Simulation summary

* delafossite copper aluminum oxide (R$\bar{3}$m, No. 166), ε$_{biax}$ = -3% in the (0001) plane: DFT (PBEsol) softest optical mode frequency at q = 0 (negative if unstable) 146.4 cm⁻¹, mean phonon thermal conductivity κ$_{ph}$ at a temperature of 300 K 87.76 W/m-K, lattice contribution to the thermal conductivity normal to the c axis at room temperature 86.56 W/m-K, average lattice thermal conductivity of the isotopically pure crystal at room temperature 89.32 W/m-K [experimental value: unstrained CuAlO2 (delafossite, R-3m): thermal conductivity = 3.5 W/(m K) (298 K, bulk material), thermal conductivity = 3.5 W/(m K) (298 K)]
* ScB$_{2}$C$_{2}$ (P4/mbm, No. 127): DFT-LDA softest optical mode frequency at q = 0 (negative if unstable) 188.2 cm⁻¹
* SnGeSSe (R3m, No. 160): DFT (PBEsol) softest optical mode frequency at q = 0 (negative if unstable) 62.18 cm⁻¹
* Zn2SSe (P3m1), -0.8% biaxial strain in the (0001) plane: SevenNet-0 (machine-learned potential) softest optical mode frequency at q = 0 (negative if unstable) 66.95 cm⁻¹